According to DFT-r2SCAN, Cu<sub>2</sub>PtSi [Immm] has a cell volume of 101.4 Å³ and a number of formula units Z of 2. At the r²SCAN+rVV10 level, YBiSe<sub>2</sub> [R-3m] shows a cell volume (hexagonal axes) of 369.0 Å³ and a number of formula units Z of 3. At the DFT-r2SCAN level, CrMnIrSi [F-43m] shows a cell volume (Z = 4) of 204.2 Å³. At the DFT-r2SCAN level, CdMg<sub>3</sub>O<sub>4</sub> [R-3m] shows a cell volume (hexagonal axes, 24 atoms) of 245.1 Å³.